With PET-MAD-S 1.6 (machine-learned potential), we obtain for SnSi4C2Ge3 [Imm2, No. 44] a modulus of rigidity (Hill average) of 62.44 GPa, a Young's modulus (Voigt–Reuss–Hill average) of 156.6 GPa, a ν_VRH of 0.254, an empirical-model Hv of 9.428 GPa, a longitudinal sound velocity vl (polycrystalline) of 6.449 km s⁻¹ and an isotropic aggregate VS of 3.704 km s⁻¹.